{"formula": "Ti3AlN", "sg": "Pm-3m", "xc": "DFT-r2SCAN", "ε2^inter(0.5 eV)": 61, "ε2^inter(0.75 eV)": 33, "ε2^inter(1 eV)": 25, "ε2^inter(1.25 eV)": 19, "ε2^inter(1.5 eV)": 15, "ε2^inter(2 eV)": 19}
{"formula": "Ca2MgPd2", "sg": "#71", "xc": "DFT-r2SCAN", "ε2^inter(0.5 eV)": 52, "ε2^inter(0.75 eV)": 35, "ε2^inter(1 eV)": 21, "ε2^inter(1.25 eV)": 14, "ε2^inter(1.5 eV)": 11, "ε2^inter(2 eV)": 7.9}
{"formula": "Sr2Au4Al3Ge", "sg": "#115", "xc": "DFT-r2SCAN", "ε2^inter(3 eV)": 4.9, "ε2^inter(5 eV)": 5.5}
{"formula": "AgAuZnGa", "sg": "#216", "xc": "DFT-r2SCAN", "ε2^inter(0.5 eV)": 41, "ε2^inter(0.75 eV)": 40, "ε2^inter(1 eV)": 27, "ε2^inter(1.25 eV)": 40, "ε2^inter(1.5 eV)": 35, "ε2^inter(2 eV)": 24}
{"formula": "MoCr2PtN", "sg": "P4/mmm", "xc": "DFT-r2SCAN", "ε2^inter(3 eV)": 15, "ε2^inter(5 eV)": 9.7}
{"formula": "TiNi5Ga2", "sg": "#139", "xc": "DFT-r2SCAN", "ε2^inter(0.5 eV)": 29, "ε2^inter(0.75 eV)": 46, "ε2^inter(1 eV)": 37, "ε2^inter(1.25 eV)": 31, "ε2^inter(1.5 eV)": 47, "ε2^inter(2 eV)": 32}
{"formula": "Mg8IrPd2", "sg": "#71", "xc": "DFT-r2SCAN", "ε2^inter(0.5 eV)": 55, "ε2^inter(0.75 eV)": 45, "ε2^inter(1 eV)": 38, "ε2^inter(1.25 eV)": 30, "ε2^inter(1.5 eV)": 21, "ε2^inter(2 eV)": 12}
{"formula": "Mg2RhAg", "sg": "#123", "xc": "DFT-r2SCAN", "ε2^inter(3 eV)": 13, "ε2^inter(5 eV)": 2.7}
{"formula": "Sr4N2Br", "sg": "#166", "xc": "r²SCAN+rVV10", "ε2^inter(3 eV)": 4.0, "ε2^inter(5 eV)": 2.5}
{"formula": "Mg3PtAu2Ga3", "sg": "P-62m", "xc": "DFT-r2SCAN", "ε2^inter(3 eV)": 11, "ε2^inter(5 eV)": 5.2}
{"formula": "Ge2SbTe4", "sg": "#12", "xc": "r²SCAN+rVV10", "ε2^inter(3 eV)": 17, "ε2^inter(5 eV)": 7.9}
{"formula": "Re6CoPd", "sg": "#187", "xc": "DFT-r2SCAN", "ε2^inter(3 eV)": 38, "ε2^inter(5 eV)": 15}
{"formula": "NiIr2Zn4", "sg": "#139", "xc": "DFT-r2SCAN", "ε2^inter(0.5 eV)": 34, "ε2^inter(0.75 eV)": 32, "ε2^inter(1 eV)": 42, "ε2^inter(1.25 eV)": 41, "ε2^inter(1.5 eV)": 27, "ε2^inter(2 eV)": 18}
{"formula": "HfTaFe2", "sg": "Fm-3m", "xc": "DFT-r2SCAN", "ε2^inter(0.5 eV)": 57, "ε2^inter(0.75 eV)": 29, "ε2^inter(1 eV)": 27, "ε2^inter(1.25 eV)": 25, "ε2^inter(1.5 eV)": 24, "ε2^inter(2 eV)": 25}
{"formula": "Hf4In2BN", "sg": "#164", "xc": "DFT-r2SCAN", "ε2^inter(3 eV)": 14, "ε2^inter(5 eV)": 8.0}
{"formula": "Pd2PtB", "sg": "#44", "xc": "DFT-r2SCAN", "ε2^inter(0.5 eV)": 44, "ε2^inter(0.75 eV)": 43, "ε2^inter(1 eV)": 35, "ε2^inter(1.25 eV)": 38, "ε2^inter(1.5 eV)": 30, "ε2^inter(2 eV)": 18}
{"formula": "Sr2Rh4ZnAs3", "sg": "P-4m2", "xc": "DFT-r2SCAN", "ε2^inter(3 eV)": 8.4, "ε2^inter(5 eV)": 5.2}
{"formula": "Ca4PdAg", "sg": "#124", "xc": "DFT-r2SCAN", "ε2^inter(0.5 eV)": 51, "ε2^inter(0.75 eV)": 39, "ε2^inter(1 eV)": 30, "ε2^inter(1.25 eV)": 17, "ε2^inter(1.5 eV)": 10, "ε2^inter(2 eV)": 4.7}
{"formula": "La2MgPd4P3", "sg": "#115", "xc": "DFT-r2SCAN", "ε2^inter(3 eV)": 12, "ε2^inter(5 eV)": 7.4}
{"formula": "La4AgZn", "sg": "#123", "xc": "DFT-r2SCAN", "ε2^inter(3 eV)": 8.7, "ε2^inter(5 eV)": 4.2}
{"formula": "Hf3VIr12", "sg": "#123", "xc": "DFT-r2SCAN", "ε2^inter(0.5 eV)": 51, "ε2^inter(0.75 eV)": 32, "ε2^inter(1 eV)": 35, "ε2^inter(1.25 eV)": 40, "ε2^inter(1.5 eV)": 31, "ε2^inter(2 eV)": 35}
{"formula": "Sc3PtGa2Al3", "sg": "#189", "xc": "DFT-r2SCAN", "ε2^inter(3 eV)": 15, "ε2^inter(5 eV)": 10}
{"formula": "Y2Pd3ZnGe4", "sg": "P-4m2", "xc": "DFT-r2SCAN", "ε2^inter(0.5 eV)": 60, "ε2^inter(0.75 eV)": 49, "ε2^inter(1 eV)": 26, "ε2^inter(1.25 eV)": 18, "ε2^inter(1.5 eV)": 17, "ε2^inter(2 eV)": 14}
{"formula": "Pd6CuSb2", "sg": "#12", "xc": "DFT-r2SCAN", "ε2^inter(0.5 eV)": 74, "ε2^inter(0.75 eV)": 45, "ε2^inter(1 eV)": 31, "ε2^inter(1.25 eV)": 22, "ε2^inter(1.5 eV)": 17, "ε2^inter(2 eV)": 12}